{"formula": "SrAg6F8", "sg": "No. 148", "xc": "PET-MAD-S 1.6 (machine-learned potential)", "cell volume V (hexagonal axes) [Å³]": 702.0, "number of atoms in the cell": 45}
{"formula": "Tl5S2Cl", "sg": "No. 140", "xc": "r2SCAN+rVV10", "unit cell volume [Å³]": 885.8, "number of atoms in the cell": 32}
{"formula": "Ca2PI", "sg": "No. 166", "xc": "GGA-PBEsol", "cell volume (hexagonal axes, Z = 3) [Å³]": 343.6}
{"formula": "Bi3ScSe6", "sg": "No. 11", "xc": "r2SCAN+rVV10", "volume of the unit cell (Z = 2) [Å³]": 547.2}
{"formula": "VCrRh6", "sg": "No. 225", "xc": "r2SCAN meta-GGA", "unit-cell volume (32 atoms) [Å³]": 431.7}
{"formula": "MnP-type PtSi", "xc": "GGA-PBEsol", "cell volume V (8 atoms) [Å³]": 119.1}
{"formula": "SnPb2SSeTe", "sg": "No. 38", "xc": "HSE06 hybrid DFT", "unit cell volume (Z = 4) [Å³]": 719.4}
{"formula": "Rh6In2C", "sg": "No. 225", "xc": "r2SCAN meta-GGA", "unit-cell volume [Å³]": 509.4, "number of formula units Z": 4}
{"formula": "ScNbS2Se2", "sg": "No. 156", "xc": "PBE+D3(BJ)", "cell volume (Z = 1) [Å³]": 121.2}
{"formula": "NaO3Br", "sg": "No. 198", "xc": "PBE+D4", "unit-cell volume [Å³]": 310.7, "number of atoms in the cell": 20, "volume per atom [Å³]": 15.54}
{"formula": "Ru2TeSe3", "sg": "Pm", "xc": "r2SCAN+rVV10", "unit cell volume [Å³]": 126.2, "number of atoms in the cell": 6}
{"formula": "LiIBr2", "sg": "No. 194", "xc": "r2SCAN meta-GGA", "unit-cell volume [Å³]": 252.2, "number of formula units Z": 2}
{"formula": "Ta4V2Ni16Ge7", "sg": "No. 139", "xc": "r2SCAN meta-GGA", "unit cell volume (58 atoms) [Å³]": 723.8}
{"formula": "Li5Cu3Mn4O12", "sg": "No. 12", "xc": "r2SCAN+U", "cell volume V [Å³]": 442.6, "number of formula units Z": 2, "volume per atom [Å³]": 9.220}
{"formula": "NaTl3Os2O9", "sg": "No. 63", "xc": "r2SCAN meta-GGA", "unit cell volume (Z = 4) [Å³]": 923.4}
{"formula": "CdNiO3", "sg": "No. 194", "xc": "r2SCAN+U", "cell volume V (10 atoms) [Å³]": 107.4}
{"formula": "C14H24Ge2", "sg": "No. 12", "xc": "rVV10", "volume of the unit cell (Z = 2) [Å³]": 783.5}
{"formula": "Bi3SbSe8", "sg": "No. 1", "xc": "r2SCAN+D3(BJ)", "volume of the conventional unit cell [Å³]": 349.3, "number of atoms in the cell": 12}
{"formula": "CdSiNSb", "sg": "No. 156", "xc": "SevenNet-0 (machine-learned potential)", "volume of the conventional unit cell (4 atoms) [Å³]": 84.00, "volume per atom [Å³]": 21.00}
{"formula": "BeZn4S4Te", "sg": "No. 160", "xc": "HSE06 hybrid DFT", "cell volume V (hexagonal axes, 30 atoms) [Å³]": 614.8}
{"formula": "Mg2HfZr3N6", "sg": "No. 156", "xc": "r2SCAN meta-GGA", "unit cell volume (12 atoms) [Å³]": 140.8}
{"formula": "K2Tl4(CO3)3", "sg": "No. 8", "xc": "r2SCAN meta-GGA", "volume of the unit cell (36 atoms) [Å³]": 686.2}
{"formula": "PdNiSn2", "sg": "P4mm", "xc": "r2SCAN meta-GGA", "cell volume V [Å³]": 71.80, "number of atoms in the cell": 4}
{"formula": "LaY3Se8", "sg": "No. 8", "xc": "GGA-PBEsol", "unit-cell volume [Å³]": 636.7, "number of atoms in the cell": 24}